| crystal | symmetry | functional | result |
|---|---|---|---|
| ScTa3Fe8 | R3m | r2SCAN | cell volume (hexagonal axes) 491.0 Å³; number of formula units Z 3; volume per atom 13.64 Å³ |
| Ta2NbS6 | P-31m | rev-vdW-DF2 | unit cell volume (Z = 1) 171.7 Å³; volume per atom 19.08 Å³ |
| Th2Sb3Se | P4mm | r2SCAN+rVV10 | unit cell volume (Z = 1) 169.0 Å³; volume per atom 28.16 Å³ |
| Cu4SnSb | P4mm | LDA | unit cell volume 90.94 Å³; number of formula units Z 1 |
| MgZnGe2O6 | R3 | SevenNet-l3i5 (machine-learned potential) | cell volume V (hexagonal axes, 30 atoms) 306.7 Å³ |
| Ti2Au3 | Cmcm | PET-OMat-S (machine-learned potential) | conventional cell volume 343.6 Å³; number of atoms in the cell 20; volume per atom 17.18 Å³ |
| Pt7AuSn | Imm2 | SCAN+rVV10 | unit cell volume (18 atoms) 277.3 Å³ |
| Ta5W3 | R32 | r2SCAN | volume of the unit cell (hexagonal axes, 24 atoms) 422.1 Å³ |
| YInO3 | Pnma | r2SCAN | volume of the unit cell (Z = 4) 258.6 Å³; volume per atom 12.93 Å³ |
| LaYTaNbO8 | P2 | MACE-MPA-0 (machine-learned potential) | unit cell volume 160.9 Å³; number of formula units Z 1 |
| PdGa6Ge2 | P-62m | r2SCAN | conventional cell volume (9 atoms) 159.5 Å³; volume per atom 17.72 Å³ |
| BeSiO3 | I-42d | r2SCAN | unit cell volume (Z = 8) 408.0 Å³; volume per atom 10.20 Å³ |
| TaW4Nb3 | Cmmm | PBEsol | cell volume 263.5 Å³; number of formula units Z 2 |
| LaThFe4Ge3Si | Amm2 | r2SCAN | cell volume V 354.0 Å³; number of formula units Z 2; volume per atom 17.70 Å³ |
| LiCa3Ru2Ga6 | R3m | PBEsol | volume of the conventional unit cell (hexagonal axes, 36 atoms) 643.6 Å³ |
| Ge2SeTe | Pmn21 | r2SCAN+rVV10 | cell volume V 208.5 Å³; number of formula units Z 2 |
| CsLi2SbS4 | I-42m | r2SCAN+rVV10 | conventional cell volume (16 atoms) 420.6 Å³; volume per atom 26.29 Å³ |
| alpha-MgH2 | - | PBE0 | unit cell volume 60.36 Å³; number of atoms in the cell 6; volume per atom 10.06 Å³ |
| Sb2Ga2PAs3 | R3m | PBEsol | unit cell volume (hexagonal axes) 630.0 Å³; number of formula units Z 3 |
| SrC4O4 | I41/amd | MACE-MPA-0 (machine-learned potential) | cell volume V 565.6 Å³; number of atoms in the cell 36 |
| SrC2 | R-3m | r2SCAN | volume of the unit cell (hexagonal axes) 446.6 Å³; number of formula units Z 9; volume per atom 16.54 Å³ |
| ordered W0.5Mo0.5O2 | Cm | PBE+D3(BJ) | cell volume (12 atoms) 137.5 Å³ |
| Ba2ZnF6 | I4/mmm | r2SCAN | unit cell volume 271.3 Å³; number of atoms in the cell 18 |
| LiFe2TcO6 | P1 | r2SCAN+U | unit cell volume (10 atoms) 102.2 Å³; volume per atom 10.22 Å³ |
| α-Sn | Fd-3m | PBE | unit cell volume 294.5 Å³; number of atoms in the cell 8; volume per atom 36.81 Å³ |
| Dy2PdZn16 | R3m | r2SCAN | volume of the conventional unit cell (hexagonal axes, Z = 3) 877.8 Å³ |
| Zn2FeO3 | Imm2 | r2SCAN+U | cell volume (12 atoms) 144.5 Å³ |
| Cu5Al2Si | I4/mmm | r2SCAN | cell volume V 197.9 Å³; number of atoms in the cell 16 |
| WCo4Ti5 | P4/mmm | SevenNet-0 (machine-learned potential) | volume of the conventional unit cell 137.9 Å³; number of atoms in the cell 10; volume per atom 13.79 Å³ |
| VRuGe | P-6m2 | PBEsol | unit cell volume (Z = 1) 41.29 Å³ |
| ordered Ag2Al0.5Ga0.5 | Pm | PBEsol | volume of the unit cell 97.30 Å³; number of atoms in the cell 6 |
| PbSn2ZnTe4 | C2/m | r2SCAN | unit cell volume 490.6 Å³; number of formula units Z 2; volume per atom 30.66 Å³ |